When cubic Cs₂PtCl₆(111) grown on cubic SrF₂(111) is calculated with r2SCAN+rVV10 with HSE06 band edges, the valence offset (film less substrate) is 1.79 eV and the conduction offset (film less substrate) is -4.12 eV. When valence-band holes in NH₄BPO₄F (space group P2₁3) is calculated with HSE06 with spin–orbit coupling (remark: The holes are so heavy that they may hop rather than move in bands, which the calculation assumes), the Seebeck coefficient at 900 K (doping 1e+18 per cm³) is 865 μV/K, the Seebeck coefficient at 900 K (doping 1e+19 per cm³) is 667 μV/K, the Seebeck coefficient at 900 K (doping 1e+20 per cm³) is 468 μV/K and the Seebeck coefficient at 900 K (doping 1e+21 per cm³) is 268 μV/K. When Sr₂CuO₂F₂ (space group I4/mmm) is calculated with r2SCAN+U, the volume is 14.2 Å³/atom. We ran r2SCAN meta-GGA on a (101̄1)-oriented CaZn₅ surface (space group P6/mmm) (outermost layer half a plane of Zn, subsurface Zn and CaZn₂) and found that its surface energy is 1.16 J/m2. When Y₆CTe₃Se₂ (space group C2/m) is calculated with r2SCAN+rVV10 (remark: metallic, and in good metals electrons carry most of the heat), the bulk over shear modulus is 1.64, the longitudinal sound speed is 4.81 km/s, the transverse sound speed is 2.79 km/s, the mean sound speed is 3.10 km/s, the Debye temperature is 315 K and the minimum lattice thermal conductivity is 0.68 W/(m K). We ran r2SCAN meta-GGA on Zn6Ga5 (space group C2/m) and found that its resistivity times mean free path along worst axis is 13.2 ×10⁻¹⁶ Ω m². When Ti2Mn3Al (space group P63/mmc) is calculated with r2SCAN meta-GGA, the density is 5.44 g/cm³, the cohesive energy is 3.98 eV/atom and the states at Fermi level is 0.78 per eV per atom. We ran HSE06 hybrid DFT on Ba5V5O14 (space group P-3m1) and found that its largest spin moment on one atom is 2.196 μB. We ran r2SCAN meta-GGA on V_{Pd}[0] in YPd₃S₄ (space group Pm3̄n) (Pd-rich) and found that its unrelaxed formation energy is 0.88 eV and its change of net moment is 0.0 μB. When Mg₅ScPd₃Zn₃ (space group Imm2) is calculated with PET-OMat-S (machine-learned potential) (remark: without LO-TO splitting), the highest zone-center phonon frequency is 267 cm-1. When Sr2YS3 (space group P-3m1) (on the lattice of Ca2YS3) is calculated with GGA-PBEsol, the resistivity from phonons at 300 K (in the basal plane) is 17.07 μΩ cm, the resistivity from phonons at 300 K (along c) is 63.03 μΩ cm, the electron-phonon coupling constant λ is 0.211 and the electrons' mean free path at 300 K is 12.37 nm. When C₁₈H₁₀I₂O₂S₂ (space group P2₁/c) is calculated with TM (remark: doubtful: it includes the strain energy of another functional's geometry), the formation energy is -0.09 eV/atom. When MgGa2 (space group P63/mmc) is calculated with GGA-PBEsol, the formation energy is -0.15 eV/atom. In the lab, MgGa2 (phase not stated) shows a formation enthalpy of -34.2 kJ/mol (referred to solid Mg and solid Ga). When trigonal MgO₂H₂(0001) grown on cubic PbS(111) is calculated with r2SCAN+rVV10 with HSE06 band edges, the valence offset (film less substrate) is -2.38 eV and the conduction offset (film less substrate) is 3.72 eV. When ScNiPdPt (space group Pmmm) is calculated with r2SCAN meta-GGA, the bulk modulus is 177 GPa. When Fe₆Co₄AuGa (space group P4/mmm) is calculated with r2SCAN meta-GGA, the bulk modulus is 179 GPa. When a film of tetragonal Ca₄P₂O(110) on cubic GaAs(100) is calculated with r2SCAN+rVV10, the work of separation is 1.17 J/m², the shortest distance across is 2.33 Å and the interface dipole is -2.73 eV. We ran r2SCAN meta-GGA on Sr₂PtZn₃Al₄ (space group P4̄m2) and found that its unscreened plasma energy of free electrons is 5.34 eV, its least unscreened plasma energy over polarisations is 4.20 eV, its lowest plasmon is 12.53 eV, its plasmonic quality −ε1/ε2 at 633 nm is 0.43, its sunlight absorbed by an opaque piece is 35 % and its daylight through a 10 nm film is 29 %. When valence-band holes in Mg₂CdTe₃ (space group Cc) is calculated with HSE06 with spin–orbit coupling, the Seebeck coefficient at 300 K (doping 1e+18 per cm³) is 519 μV/K, the Seebeck coefficient at 300 K (doping 1e+19 per cm³) is 323 μV/K, the Seebeck coefficient at 300 K (doping 1e+20 per cm³) is 144 μV/K and the Seebeck coefficient at 300 K (doping 1e+21 per cm³) is 42 μV/K. When BiAl₂Se₅ (space group P2₁/c) is calculated with r2SCAN+rVV10, the theoretical least direct gap is 1.78 eV. When Sc₃TaAl₈ (space group R3m) is calculated with r2SCAN meta-GGA, the reflectance (450 nm) is 58 %, the reflectance (550 nm) is 60 %, the reflectance (633 nm) is 61 % and the reflectance (650 nm) is 61 %. When Ca₄RuIr₂ (space group C2/m) is calculated with r2SCAN meta-GGA, the field gradient Vzz (Ru) is 8.76 ×10²¹ V/m², the field gradient's asymmetry (Ru) is 0.01, the quadrupole coupling size (Ru) is 97.5 MHz and the highest NQR line (Ru) is 29.2 MHz. We ran MS1 on Ir₃Si (space group I4/mcm) and found that its theoretical band gap is 0.00 eV. We ran r2SCAN+rVV10 on a (100)-oriented zincblende magnesium telluride surface and found that its surface energy is 0.64 J/m2. We ran HSE06@PBE on a two-dimensional crystal of SnCdSe₂ (remark: doubtful) and found that its ionization energy is 5.54 eV. When KMgB₃O₆ (space group C222₁) is calculated with r2SCAN meta-GGA, the formation energy is -2.56 eV/atom. When Na2CaHgF8 (space group P2/m) is calculated with r2SCAN shifted to the HSE06 gap, the refractive index at long wavelengths is 2.28, the electronic permittivity is 5.21, the birefringence at long wavelengths is 0.700, the birefringence at 589 nm is 1.305 and the onset of direct absorption at 1 per μm is 0.98 eV. We ran r2SCAN meta-GGA on TaMnSi (space group Pnma) and found that its volume is 13.9 Å³/atom. When Co_{Ir} in Ca₃Ir₂Ge₄ (space group C2/m) (1 in every 8 substituted) is calculated with r2SCAN meta-GGA, the density of states within about 0.4 eV of the Fermi level is 0.413 states/eV per atom. When rhombohedral MoS₂(0001) grown on cubic ZrOS(110) is calculated with r2SCAN+rVV10 with HSE06 band edges, the valence offset (film less substrate) is 1.03 eV and the conduction offset (film less substrate) is -1.04 eV. We ran r2SCAN meta-GGA on YbZnPb (space group P6₃mc) (remark: metallic, and in good metals electrons carry most of the heat) and found that its bulk over shear modulus is 1.54, its longitudinal sound speed is 3.07 km/s, its transverse sound speed is 1.81 km/s, its mean sound speed is 2.01 km/s, its Debye temperature is 207 K and its minimum lattice thermal conductivity is 0.45 W/(m K). We ran r2SCAN meta-GGA on HfZr₂NiRh₂Al₃ (space group Amm2) and found that its field gradient Vzz (Hf) is 12.4 ×10²¹ V/m², its field gradient's asymmetry (Hf) is 0.29, its quadrupole coupling size (Hf) is 1008 MHz, its highest NQR line (Hf) is 214 MHz, its field gradient Vzz (Zr) is 4.68 ×10²¹ V/m² and its field gradient's asymmetry (Zr) is 0.50.